First-principles data

compound & space group & theory & remark & result \\
\hline
ordered HgSe$_{0.8}$Te$_{0.2}$ & R3m, #160 & vdW-DF-cx & - & unit cell volume (hexagonal axes, 30 atoms) 915.5 Å³ \\
wurtzite CdO & - & DFT-HSE06 & - & unit cell volume (Z = 2) 65.24 Å³ \\
Hf$_4$AgAu$_3$Cu$_{16}$ & P$\bar{4}$3m, #215 & DFT-PBEsol & - & unit cell volume 322.2 Å³; number of formula units Z 1; volume per atom 13.43 Å³ \\
InGaAlPTe$_3$ & Cm, #8 & PET-OMat-S (machine-learned potential) & - & unit cell volume 425.3 Å³; number of formula units Z 2; volume per atom 30.38 Å³ \\
Ca3Pd2Ge4 & C2/m & DFT-r2SCAN & - & unit cell volume (Z = 2) 378.7 Å³ \\
Sr5Ta4O15 & P-3c1 & DFT-HSE06 & - & unit cell volume (Z = 2) 640.8 Å³; volume per atom 13.35 Å³ \\
Ta$_2$Nb$_2$TiN$_5$ & C2/m, #12 & SevenNet-l3i5 (machine-learned potential) & - & unit cell volume (20 atoms) 213.8 Å³; volume per atom 10.69 Å³ \\
CuMnBiSe$_3$ & P2$_1$/m, #11 & DFT-r2SCAN & not the ground state & unit cell volume 272.2 Å³; number of atoms in the cell 12 \\
CsAl(SO$_4$)$_2$ & P$\bar{3}$m1, #164 & DFT-r2SCAN & - & unit cell volume (Z = 1) 185.5 Å³ \\
omega-phase Ti & - & DFT (LDA) & - & unit cell volume 47.45 Å³; number of atoms in the cell 3; volume per atom 15.82 Å³ \\
YTeH & P-6m2 & DFT-PBEsol & - & unit cell volume 56.15 Å³; number of formula units Z 1 \\
SnO & Pmn2$_1$, #31 & r2SCAN+D3(BJ) & - & unit cell volume (4 atoms) 76.75 Å³ \\
AgHf$_2$Ti & P4/mmm, #123 & DFT-PBEsol & - & unit cell volume 75.78 Å³; number of atoms in the cell 4 \\
PtNiGeSi & P4mm & PET-OMat-S (machine-learned potential) & - & unit cell volume (Z = 1) 56.77 Å³; volume per atom 14.19 Å³ \\
LaCu3Cr4O12 & Im-3 & r2SCAN+U & - & unit cell volume (40 atoms) 392.4 Å³; volume per atom 9.810 Å³ \\
ilmenite AgSbO$_3$ & R$\bar{3}$, #148 & DFT-r2SCAN & - & unit cell volume (hexagonal axes) 414.0 Å³; number of atoms in the cell 30 \\
Sr$_2$PtZn$_3$ & Cm, #8 & DFT-r2SCAN & - & unit cell volume (Z = 2) 283.9 Å³; volume per atom 23.66 Å³ \\
Ga$_6$PAs$_3$Sb$_2$ & P$\bar{4}$m2, #115 & PET-OMat-S (machine-learned potential) & - & unit cell volume 303.6 Å³; number of formula units Z 1 \\
InGaAsSb & Pm & DFT-r2SCAN & - & unit cell volume 230.0 Å³; number of formula units Z 2 \\
KNaTe & P4/nmm, #129 & PET-MAD-S 1.6 (machine-learned potential) & - & unit cell volume 207.1 Å³; number of formula units Z 2; volume per atom 34.52 Å³ \\
Cu$_3$NiO$_6$ & R3, #146 & DFT-HSE06 & - & unit cell volume (hexagonal axes, Z = 6) 555.0 Å³ \\
Al2Te2Se & Cc & r2SCAN+rVV10 & - & unit cell volume (20 atoms) 597.8 Å³; volume per atom 29.89 Å³ \\
ZnSe$_2$ & P4$_2$/m, #84 & r2SCAN+rVV10 & - & unit cell volume 152.6 Å³; number of atoms in the cell 6 \\
Al$_4$Te$_3$Se$_3$ & Cm, #8 & DFT-PBEsol & - & unit cell volume 590.8 Å³; number of formula units Z 2; volume per atom 29.54 Å³ \\
LaAgAu & Imm2, #44 & DFT-r2SCAN & - & unit cell volume 290.3 Å³; number of atoms in the cell 12 \\
Ba$_2$ZrGeO$_6$ & P4/mmm, #123 & revTPSS & - & unit cell volume 133.4 Å³; number of atoms in the cell 10 \\
triclinic CuAgAs2O4 & P1 & DFT-r2SCAN & - & unit cell volume (8 atoms) 127.7 Å³ \\
ordered In$_{0.5}$Ga$_{0.5}$N & P3m1, #156 & PBEsol+D3(BJ) & - & unit cell volume 53.35 Å³; number of atoms in the cell 4 \\
NbN & I4$_1$md, #109 & MACE-MPA-0+D3(BJ) (machine-learned potential) & - & unit cell volume 86.30 Å³; number of atoms in the cell 8 \\
K$_4$HgP$_2$ & R$\bar{3}$m, #166 & PET-OMAD-S (machine-learned potential) & - & unit cell volume (hexagonal axes) 729.3 Å³; number of formula units Z 3 \\
InGaPSb & Cm, #8 & DFT-r2SCAN & - & unit cell volume 434.4 Å³; number of formula units Z 4 \\
Cd$_3$ZnSe$_4$ & R3m, #160 & DFT-r2SCAN & - & unit cell volume (hexagonal axes) 654.5 Å³; number of formula units Z 3 \\